Simulation summary

SnAs2Se4 (space group R-3m) was studied in r2SCAN+rVV10, where its electron effective mass equals 0.19 m_e.